DFT (PBEsol) gives CaRhBi (space group Pnma) a formation energy of -0.58 eV per atom.